Simulation summary

When NiPd₂Si₄ (No. 12) is calculated with PBEsol+DMFT, the Sommerfeld coefficient γ is 5.551 mJ/(mol K²). We ran PBEsol+DMFT on HfFeIrIn (F-43m) (+1.2% biaxial strain in the (110) plane) and found that its Sommerfeld coefficient γ is 3.104 mJ/(mol K²). We ran PBEsol+DMFT on TaRh (P4/nmm) and found that its Sommerfeld coefficient γ is 4.260 mJ/(mol K²). We ran PBEsol+DMFT on RhYSb (No. 216) and found that its Sommerfeld coefficient γ is 7.677 mJ/(mol K²).